When La2Cu2AsO2S (P4mm, tetragonal) is calculated with r2SCAN, the bulk modulus K is 84 GPa.

We ran r2SCAN on NaLaHgF6 (P3) and found that its hull distance is 0.0 meV/atom, its cohesive energy of the solid is 4.39 eV per atom, its D_calc is 6.53 g/cm^3 and its formation enthalpy with spin-orbit coupling is -3.190 eV per atom.

We ran TASK on Mg2Ge (Pnma, orthorhombic) (-1.6% biaxial strain in the (001) plane) and found that its electronic DOS in a window of about ±0.4 eV centered on the Fermi energy is 0.063 states/eV per atom.

We ran rVV10 on a silver-for-zirconium substitution (Ag_Zr) in ZrS3 (P2_1/m, monoclinic) (1 in 8) and found that its average distance from the impurity site to the 8 nearest atoms is 2.822 Å and its per-atom volume change ΔV/V0 is 1.968 %.

We ran r2SCAN on Y2Ir12P7 (P-3, trigonal) and found that its single-crystal elastic constant C11 is 362 GPa, its single-crystal elastic constant C12 is 210 GPa, its single-crystal elastic constant C13 is 177 GPa, its single-crystal elastic constant C33 is 309 GPa, its single-crystal elastic constant C44 is 59.3 GPa and its single-crystal elastic constant C14 is -32.7 GPa.

When CaAuB (P-6m2, hexagonal) is calculated with RPA@r²SCAN, the formation enthalpy is -0.05 eV per atom.

When a calcium vacancy defect (v_Ca) in SrCaSn (Pnma, orthorhombic) (in the growth that favours it most) is calculated with r²SCAN with HSE06 band edges, the defect formation energy at the valence band maximum (q = +2) is 2.12 eV, the defect formation energy at the valence band maximum (q = 0) is 1.99 eV, the defect formation energy at the valence band maximum (q = -1) is 2.00 eV and the defect formation energy at the valence band maximum (q = -2) is 2.05 eV.

When MgSc2Fe (P4/mmm) is calculated with HSE06, the min. optical phonon freq. at Γ (imag. as negative) is 162.6 cm⁻¹.

When free holes in MgGeP2 (P-4m2, tetragonal) is calculated with HSE06 + SOC, the thermopower S with 1e+18 carriers/cm³ at 300 K is 621 μV/K, the thermopower S with 1e+19 carriers/cm³ at 300 K is 423 μV/K, the thermopower S with 1e+20 carriers/cm³ at 300 K is 233 μV/K and the thermopower S with 1e+21 carriers/cm³ at 300 K is 96 μV/K.

We ran r2SCAN on PrPdCd (P-62m) and found that its G-modulus is 26.1 GPa, its modulus of elasticity is 70.6 GPa, its Poisson coefficient is 0.35, its D_calc is 8.56 g/cm^3, its bulk modulus under hydrostatic loading is 80.9 GPa and its universal anisotropic index is 0.32.

We ran HSE06 on C10H8Cl3N3OS (P-1, triclinic) and found that its theoretical energy band gap is 2.24 eV.

We ran r2SCAN on RbPuWO6 (Imma) and found that its hull distance is 81 meV/atom, its cohesive energy of the solid is 5.80 eV per atom, its D_calc is 6.64 g/cm^3 and its formation enthalpy with spin-orbit coupling is -2.611 eV per atom.

When LiNi4Cd8 (I4/mmm, tetragonal) is calculated with r2SCAN, the bulk modulus K is 84 GPa.

We ran GW (G0W0 from r²SCAN) on InCl (Fm-3m, cubic) and found that its theoretical energy band gap is 2.27 eV.

We ran r²SCAN+rVV10 on Ba7B4S13 (C2/c, monoclinic) and found that its single-crystal elastic constant C44 is 18.6 GPa, its single-crystal elastic constant C55 is 23.3 GPa, its single-crystal elastic constant C66 is 17.4 GPa, its single-crystal elastic constant C15 is -2.1 GPa, its single-crystal elastic constant C25 is -1.4 GPa and its single-crystal elastic constant C35 is 0.4 GPa.

We ran r²SCAN with the coupling to phonons on ScOsB2 (Pnma) and found that its r2SCAN Sommerfeld coefficient is 4.82 mJ/(mol K²).

When PuIBrF (R3m, rhombohedral) is calculated with r²SCAN+rVV10, the nearest-neighbour Pu–F distance is 2.40 Å, the nearest-neighbour Pu–Br distance is 3.06 Å and the nearest-neighbour I–F distance is 3.26 Å.

When LaRuIn4 (Cmcm, orthorhombic) is calculated with r2SCAN, the Re εr at 633 nm wavelength is -2.1 and the ε″(633 nm) is 22.

We ran r2SCAN on In2Ga2Sb3As (C2, monoclinic) and found that its highest Γ-point phonon frequency of the simulation cell is 234.9 cm⁻¹ and its ΔE_mix vs. I-42d InGaAs2 and I-42d InGaSb2 is 13.19 meV/atom.

When the (11-2) surface of CaTiF5 (C2/c) (ending in F over F and F) is calculated with r²SCAN+U, the outward relaxation of surface F atoms relative to the slab center is -0.03 Å.

When amorphous HfO2–Nb2O5–ZrO2 (56.8 mol% HfO2, 18.3 mol% Nb2O5, 24.9 mol% ZrO2) is calculated with r²SCAN+rVV10 (remark: a learned potential made the glass), the material density is 6.872 g/cm^3, the modulus of elasticity is 123.206 GPa, the average cation CN is 6.240, the avg. bond length is 2.075 Å and the formation energy relative to the pure elements is -3.406 eV per atom.

We ran r²SCAN+rVV10 on BiScIn2S6 (P2_1/m, monoclinic) and found that its band gap pressure coefficient is -52.3 meV/GPa, its theoretical band gap volume deformation potential is 1.88 eV, its theoretical aV (lowest direct gap) is -2.70 eV and its bulk modulus under hydrostatic loading is 36.0 GPa.

When Na2TcF6 (P-3m1, trigonal) is calculated with r2SCAN, the absolute value of eQV_zz/h at the technetium nucleus is 7.39 MHz, the max. NQR freq. (Tc) is 1.23 MHz, the principal EFG component Vzz at the F site is 10.4 ×10²¹ V/m² and the F quadrupolar asymmetry parameter ηQ is 0.17.

We ran r2SCAN on NbSiO4 (I4_1/amd, tetragonal) (remark: without LO-TO splitting) and found that its ω_max(Γ) is 1064 cm⁻¹.